monoclinic As2Te3(001)/rhombohedral GeSb2Te4(0001) / r2SCAN+rVV10 / work of interfacial separation 0.31 J/m2 / smallest cross-interface atomic separation 3.36 Å / interface dipole 0.09 eV
orthorhombic AlGaN2(110) [wurtzite (10-10)]/orthorhombic ZnSiN2(100), coincidence cell 2 / r2SCAN+rVV10 / work of interfacial separation 4.56 J/m2 / smallest cross-interface atomic separation 1.78 Å / interface dipole -0.497 eV
orthorhombic BaAu2P4(111)/tetragonal AgInS2(103) / r2SCAN+rVV10 / work of interfacial separation 1.24 J/m2 / smallest cross-interface atomic separation 2.15 Å / interface dipole -1.89 eV
cubic NaBr(100)/hexagonal CaAgP(10-10) / r2SCAN+rVV10 / work of interfacial separation 0.557 J/m2 / smallest cross-interface atomic separation 2.84 Å / interface dipole -0.00817 eV
Cu(111) bonded to MoO3(100) / r2SCAN+rVV10 (remark: this method failed a lab check: a work of adhesion's change between two substrates) / work of separation (WoS) 0.93 J/m2 / work of adhesion (capped at twice the metal surface energy) 0.93 J/m2 / contact angle 120 °
hexagonal Sc5Si3(10-11)/orthorhombic ZnSb(001) / r2SCAN+rVV10 (remark: this method failed a lab check: work of separation) / work of interfacial separation 1.84 J/m2
Pm-3m TbZn(111) on P63/mmc Ti(0001) / r2SCAN+rVV10 / work of interfacial separation 2.95 J/m2 / smallest cross-interface atomic separation 2.71 Å / contact potential difference -0.911 eV
cubic NaBr(100)/anti-Ruddlesden–Popper Ca4Bi2O(001) / r2SCAN+rVV10 / work of interfacial separation 0.304 J/m2 / smallest cross-interface atomic separation 3.09 Å / interface dipole -0.705 eV
tetragonal VNi3(001)/orthorhombic ZnSb(100) / r2SCAN+rVV10 (remark: this method failed a lab check: work of separation) / work of interfacial separation 2.88 J/m2
cubic KHgF3(100)/cubic BaSnO3(100) / r2SCAN+rVV10 / work of interfacial separation 1.82 J/m2 / smallest cross-interface atomic separation 1.98 Å / interface dipole 0.569 eV
trigonal Er2O2Se(0001)/orthorhombic InVO4(010) / r2SCAN+rVV10 / work of interfacial separation 1.00 J/m2 / smallest cross-interface atomic separation 1.85 Å / interface dipole -1.43 eV
antifluorite Li2O(111)/cubic CeO2(111) / r2SCAN+rVV10 / work of interfacial separation 0.491 J/m2 / smallest cross-interface atomic separation 2.05 Å / interface dipole -0.582 eV
Ir(111) bonded to CaMoO4(112) / r2SCAN+rVV10 (remark: this method failed a lab check: a work of adhesion's change between two substrates) / work of separation (WoS) 0.82 J/m2 / work of adhesion (capped at twice the metal surface energy) 0.82 J/m2 / contact angle 136 °
cubic YP(100)/orthorhombic W2C(101) / r2SCAN+rVV10 / work of interfacial separation 2.41 J/m2 / smallest cross-interface atomic separation 2.34 Å / contact potential difference -0.34 eV
P21/c TaON(100) on P21 HfZrO4(001) [ferroelectric hafnia (100)] / r2SCAN+rVV10 / work of interfacial separation 3.16 J/m2 / smallest cross-interface atomic separation 2.01 Å / interface dipole 0.568 eV
hexagonal NbSe2(0001)/tetragonal InGaP2(100) [zincblende (110)] / r2SCAN+rVV10 (remark: this method failed a lab check: work of separation) / work of interfacial separation 0.46 J/m2
tetragonal Sn(110)/orthorhombic BaCu2Se2(001) / r2SCAN+rVV10 (remark: this method failed a lab check: work of separation) / work of interfacial separation 1.33 J/m2
P6/mmm YSi2(10-10) on P213 FeSi(100) / r2SCAN+rVV10 (remark: this method failed a lab check: work of separation) / work of interfacial separation 3.14 J/m2
Fm-3m Ag(100) on Cmcm DyCl3(010) / r2SCAN+rVV10 (remark: this method failed a lab check: work of separation) / work of interfacial separation 0.32 J/m2
hexagonal TaS2(0001)/tetragonal InBi(001), coincidence cell 2 / r2SCAN+rVV10 / work of interfacial separation 0.424 J/m2 / smallest cross-interface atomic separation 2.99 Å / contact potential difference 1.66 eV
cubic CdTe(110)/scheelite-type CaZnF4(101) / r2SCAN+rVV10 / work of interfacial separation 0.361 J/m2 / smallest cross-interface atomic separation 2.26 Å / interface dipole 0.193 eV
hexagonal Zr5Si3(10-11)/rhombohedral RbHoSe2(10-14) / r2SCAN+rVV10 (remark: this method failed a lab check: work of separation) / work of interfacial separation 1.37 J/m2
CsCl-type ThTe(100)/tetragonal ZnGa2Se4(100) / r2SCAN+rVV10 (remark: this method failed a lab check: work of separation) / work of interfacial separation 2.77 J/m2
cubic NaF(100)/orthorhombic Te2SO7(010) / r2SCAN+rVV10 / work of interfacial separation 0.121 J/m2 / smallest cross-interface atomic separation 2.38 Å / interface dipole -0.0825 eV
TiAl(101) bonded to ZnO(11−20) / r2SCAN+rVV10 (remark: this method failed its lab check) / work of separation (WoS) 2.28 J/m2 / work of adhesion (capped at twice the metal surface energy) 2.28 J/m2 / contact angle 84 °
P21212 As2SO6(001) on Pnma Ca2Ge(001) / r2SCAN+rVV10 / work of interfacial separation 1.80 J/m2 / smallest cross-interface atomic separation 2.26 Å / interface dipole 2.32 eV
rhombohedral RbSmSe2(0001)/hexagonal WSe2(0001) / r2SCAN+rVV10 / work of interfacial separation 0.211 J/m2 / smallest cross-interface atomic separation 3.44 Å / interface dipole -1.81 eV
Ru(0001) on HfO2(110) (polar orthorhombic hafnia structure) / r2SCAN+rVV10 (remark: this method failed a lab check: a work of adhesion's change between two substrates) / work of separation (WoS) 1.99 J/m2 / work of adhesion (capped at twice the metal surface energy) 1.99 J/m2 / contact angle 113 °
hexagonal Cr2AlC(0001)/cubic ScPtSb(110) / r2SCAN+rVV10 (remark: this method failed a lab check: work of separation) / work of interfacial separation 3.25 J/m2
rhombohedral MoS2(0001)/orthorhombic PbZrO3(100) / r2SCAN+rVV10 / work of interfacial separation 0.299 J/m2 / smallest cross-interface atomic separation 2.90 Å / interface dipole 0.122 eV
rhombohedral B13C2(01-15)/cubic AlP(110) / r2SCAN+rVV10 (remark: this method failed a lab check: work of separation) / work of interfacial separation 2.31 J/m2
tetragonal LiOH(001)/cubic Ca3BiN(100) / r2SCAN+rVV10 / work of interfacial separation 1.13 J/m2 / smallest cross-interface atomic separation 1.02 Å / interface dipole -1.19 eV